Calculated properties

crystal; space group; system; method; remark; result
MoCu₂Br₆; R3̄, rhombohedral; on the lattice of Cu2MoCl6; PBEsol+DMFT; -; electronic specific heat coefficient 44.595 mJ/(mol K²)
MoWSr₂O₆; P2₁/c, monoclinic; -; r2SCAN+U; -; "isochoric heat capacity CV at T = 50 K 38 J/(mol K); isochoric heat capacity CV at T = 100 K 97 J/(mol K); isochoric heat capacity CV at T = 200 K 167 J/(mol K); isochoric heat capacity CV at T = 298 K 201 J/(mol K); isochoric heat capacity CV at T = 600 K 234 J/(mol K); isochoric heat capacity CV at T = 1000 K 244 J/(mol K)"
non-crystalline Si₀.₉N₀.₁ (density 2.432 g/cm³); -; -; r2SCAN+rVV10; a learned potential made the glass; "vibrational entropy at room temperature 2.31 k_B per atom; zero-point energy (ZPE) 65.5 meV/atom"
In₉Ag₁₁; P2/m, monoclinic; -; r2SCAN; -; "E_hull 8 meV/atom; crystal binding energy relative to isolated atoms 2.71 eV atom⁻¹; Fermi-level density of states 0.26 per eV per atom; bare electronic specific heat coefficient γ 12.2 mJ/(mol K²); volumetric mass density 8.89 g/cc"
Ni₃MnMg₂; P6₃/mmc, hexagonal; -; r2SCAN; -; "E_hull 0.0 meV/atom; crystal binding energy relative to isolated atoms 3.63 eV atom⁻¹; Fermi-level density of states 0.44 per eV per atom; bare electronic specific heat coefficient γ 6.18 mJ/(mol K²); volumetric mass density 5.73 g/cc"
Y6GeTe5; C2/m; -; r2SCAN+rVV10; -; "E_hull 0.0 meV/atom; crystal binding energy relative to isolated atoms 5.11 eV atom⁻¹; Fermi-level density of states 0.45 per eV per atom; bare electronic specific heat coefficient γ 12.7 mJ/(mol K²); volumetric mass density 6.04 g/cc; E_form (SOC) -1.553 eV atom⁻¹"
V₂Ti₂O₇; P1, triclinic; -; r2SCAN+U; -; "vibrational entropy S_vib at T = 50 K 10 J/(mol K); vibrational entropy S_vib at T = 100 K 41 J/(mol K); vibrational entropy S_vib at T = 200 K 119 J/(mol K); vibrational entropy S_vib at T = 298 K 191 J/(mol K); vibrational entropy S_vib at T = 600 K 352 J/(mol K); vibrational entropy S_vib at T = 1000 K 485 J/(mol K)"
Ba₂BN₂F; Pnma, orthorhombic; -; r2SCAN; -; "vibrational entropy S_vib at T = 50 K 21.0 J/(mol K); vibrational entropy S_vib at T = 100 K 60.0 J/(mol K); vibrational entropy S_vib at T = 200 K 124.2 J/(mol K); vibrational entropy S_vib at T = 298 K 169.2 J/(mol K); vibrational entropy S_vib at T = 600 K 259.2 J/(mol K); vibrational entropy S_vib at T = 1000 K 330.6 J/(mol K)"
Mo₉Tl₂S₁₁; R3̄, rhombohedral; -; r2SCAN; -; "E_hull 8 meV/atom; crystal binding energy relative to isolated atoms 4.73 eV atom⁻¹; Fermi-level density of states 0.38 per eV per atom; bare electronic specific heat coefficient γ 19.6 mJ/(mol K²); volumetric mass density 5.97 g/cc; E_form (SOC) -0.742 eV atom⁻¹"
In₂CuAgSe₄; I4̄, tetragonal; -; r2SCAN+rVV10; -; "isochoric heat capacity CV at T = 50 K 84.8 J/(mol K); isochoric heat capacity CV at T = 100 K 145.6 J/(mol K); isochoric heat capacity CV at T = 200 K 182.4 J/(mol K); isochoric heat capacity CV at T = 298 K 191.2 J/(mol K); isochoric heat capacity CV at T = 600 K 197.6 J/(mol K); isochoric heat capacity CV at T = 1000 K 199.2 J/(mol K)"
double perovskite TaLa₂NaO₆; -; -; r2SCAN, quasi-harmonic to first order, at constant pressure, with the electrons' part, if any; -; heat capacity at constant pressure at room temperature (r2SCAN) 207 J/(mol K)
OsDy₃; Pnma, orthorhombic; -; r2SCAN; 4f levels left out; "E_hull 0.0 meV/atom; Fermi-level density of states 0.63 per eV per atom; bare electronic specific heat coefficient γ 5.96 mJ/(mol K²); volumetric mass density 10.73 g/cc; E_form (SOC) -0.313 eV atom⁻¹"
Mg3Pd7Si4; C2/m; -; r2SCAN; -; "E_hull 49 meV/atom; crystal binding energy relative to isolated atoms 4.37 eV atom⁻¹; Fermi-level density of states 0.31 per eV per atom; bare electronic specific heat coefficient γ 10.4 mJ/(mol K²); volumetric mass density 7.04 g/cc"
Y4ZnAl; P4/mmm; -; r2SCAN; -; "E_hull 37 meV/atom; crystal binding energy relative to isolated atoms 3.86 eV atom⁻¹; Fermi-level density of states 0.57 per eV per atom; bare electronic specific heat coefficient γ 8.04 mJ/(mol K²); volumetric mass density 4.64 g/cc"
ZnCu₂RhSc₄; R3̄m, rhombohedral; -; r2SCAN; -; "E_hull 2 meV/atom; crystal binding energy relative to isolated atoms 4.35 eV atom⁻¹; Fermi-level density of states 0.61 per eV per atom; bare electronic specific heat coefficient γ 11.52 mJ/(mol K²); volumetric mass density 5.72 g/cc"
TiTa3N4; Pm-3m; -; r2SCAN; -; "E_hull 265 meV/atom; crystal binding energy relative to isolated atoms 7.20 eV atom⁻¹; Fermi-level density of states 0.42 per eV per atom; bare electronic specific heat coefficient γ 7.84 mJ/(mol K²); volumetric mass density 12.95 g/cc; E_form (SOC) -1.232 eV atom⁻¹"
Ga₄Pt₂Sc₃; C2/m, monoclinic; -; r2SCAN; -; "E_hull 17 meV/atom; crystal binding energy relative to isolated atoms 4.86 eV atom⁻¹; Fermi-level density of states 0.29 per eV per atom; bare electronic specific heat coefficient γ 6.03 mJ/(mol K²); volumetric mass density 8.61 g/cc; E_form (SOC) -0.990 eV atom⁻¹"
SrCaZnBi2; Cmc21; -; r2SCAN+rVV10; -; "isochoric heat capacity CV at T = 50 K 65.0 J/(mol K); isochoric heat capacity CV at T = 100 K 101.0 J/(mol K); isochoric heat capacity CV at T = 200 K 118.0 J/(mol K); isochoric heat capacity CV at T = 298 K 121.5 J/(mol K); isochoric heat capacity CV at T = 600 K 124.0 J/(mol K); isochoric heat capacity CV at T = 1000 K 124.5 J/(mol K)"
Al₅Ti; Amm2, orthorhombic; -; PBEsol+DMFT; -; electronic specific heat coefficient 10.170 mJ/(mol K²)
PdTe₅; P2/m, monoclinic; -; r2SCAN+rVV10; -; "E_hull 29 meV/atom; crystal binding energy relative to isolated atoms 2.97 eV atom⁻¹; Fermi-level density of states 0.38 per eV per atom; bare electronic specific heat coefficient γ 5.34 mJ/(mol K²); volumetric mass density 7.19 g/cc; E_form (SOC) -0.142 eV atom⁻¹"
Ga₆RuBa; P4/mmm, tetragonal; -; PBEsol+DMFT; -; electronic specific heat coefficient 8.888 mJ/(mol K²)
PdMn₄Ti₅; P4/mmm, tetragonal; -; r2SCAN; -; "E_hull 0.0 meV/atom; crystal binding energy relative to isolated atoms 4.29 eV atom⁻¹; Fermi-level density of states 0.48 per eV per atom; bare electronic specific heat coefficient γ 11.2 mJ/(mol K²); volumetric mass density 6.77 g/cc"
Ga₂Cu₅S₇; C2, monoclinic; -; r2SCAN; -; "E_hull 0.0 meV/atom; crystal binding energy relative to isolated atoms 3.82 eV atom⁻¹; Fermi-level density of states 0.59 per eV per atom; bare electronic specific heat coefficient γ 19.5 mJ/(mol K²); volumetric mass density 4.48 g/cc"
BeCaGe; P6̄m2, hexagonal; -; r2SCAN, harmonic, at constant volume; -; isochoric heat capacity at 298 K from r2SCAN harmonic lattice dynamics 64.8 J/(mol K)